{"compound": "brownmillerite Sr2In2O5", "space_group": "Ima2", "method": "hybrid DFT (HSE06)", "unit-cell volume (Z = 4) [Å³]": 559.8}
{"compound": "CeRu2Si2", "space_group": "I4/mmm", "method": "DFT-PBE", "cell volume (Z = 2) [Å³]": 171.1}
{"compound": "La₅Au₂Ge₂", "space_group": "Cmce", "method": "DFT (r2SCAN)", "unit cell volume [Å³]": 1043, "number of formula units Z": 4}
{"compound": "RbPtO6Cl", "space_group": "P312", "method": "r2SCAN+rVV10", "unit cell volume [Å³]": 129.4, "number of atoms in the cell": 9, "volume per atom [Å³]": 14.37}
{"compound": "GaVAs₂I₂", "space_group": "Cm", "method": "vdW-DF-cx", "cell volume (12 atoms) [Å³]": 317.3}
{"compound": "ullmannite-type IrBiTe", "method": "PET-MAD-S 1.6 (machine-learned potential)", "volume of the conventional unit cell [Å³]": 284.5, "number of formula units Z": 4}
{"compound": "TaRu₇", "space_group": "Fm3̄m", "method": "DFT (r2SCAN)", "unit cell volume [Å³]": 450.7, "number of atoms in the cell": 32}
{"compound": "LuGaO₃", "space_group": "P6₃/mmc", "method": "DFT-PBEsol", "unit-cell volume [Å³]": 117.0, "number of atoms in the cell": 10}
{"compound": "BeZrF₆", "space_group": "Fm3̄m", "method": "DFT-PBE", "unit cell volume [Å³]": 435.8, "number of atoms in the cell": 32}
{"compound": "BaLaPd2", "space_group": "P4/mmm", "method": "WC", "volume of the unit cell (4 atoms) [Å³]": 102.7, "volume per atom [Å³]": 25.69}
{"compound": "L11 NiCu", "method": "r2SCAN+rVV10", "cell volume V (hexagonal axes, 6 atoms) [Å³]": 64.50}
{"compound": "In8Bi", "space_group": "I4/mmm", "method": "r2SCAN+rVV10", "unit-cell volume [Å³]": 477.5, "number of atoms in the cell": 18}
{"compound": "diamond cubic Si", "method": "DFT-PBE", "unit cell volume [Å³]": 163.1, "number of atoms in the cell": 8}
{"compound": "B20 RuGe", "space_group": "P2₁3", "method": "CHGNet 0.3.0 (machine-learned potential)", "unit-cell volume [Å³]": 115.7, "number of formula units Z": 4}
{"compound": "Fe7Pt", "space_group": "I4/mmm", "method": "N12", "volume of the unit cell (Z = 2) [Å³]": 189.0, "volume per atom [Å³]": 11.81}
{"compound": "CoGa₂Cl₈", "space_group": "C2/c", "method": "r2SCAN+U+rVV10", "volume of the conventional unit cell [Å³]": 1090, "number of atoms in the cell": 44}
{"compound": "Ti₂Pd", "space_group": "Fmmm", "method": "DFT-PBEsol", "volume of the conventional unit cell (12 atoms) [Å³]": 186.5}
{"compound": "tetragonal CaWO₄", "method": "AM05", "volume of the unit cell [Å³]": 312.0, "number of formula units Z": 4}
{"compound": "HfV₄N₅", "space_group": "Immm", "method": "DFT-PBE", "volume of the unit cell (Z = 2) [Å³]": 191.2, "volume per atom [Å³]": 9.561}
{"compound": "H₄GeNI₃", "space_group": "R3", "method": "r2SCAN+D3(BJ)", "remark": "doubtful: it relaxed to a cell whose proportions differ from the given one's by over 8%", "unit cell volume (hexagonal axes) [Å³]": 626.0, "number of formula units Z": 3}
{"compound": "Pb₂ScBiO₆", "space_group": "Fm3̄m", "method": "hybrid DFT (HSE06)", "unit cell volume [Å³]": 563.6, "number of atoms in the cell": 40}
{"compound": "LuScIn₄S₈", "space_group": "C2/m", "method": "HISS", "unit cell volume (Z = 2) [Å³]": 659.5}
{"compound": "Heusler ScCu₂In", "method": "PET-OMat-S (machine-learned potential)", "unit cell volume [Å³]": 263.2, "number of formula units Z": 4}
{"compound": "Ta2NbN3", "space_group": "Amm2", "method": "HISS", "unit cell volume [Å³]": 126.9, "number of formula units Z": 2}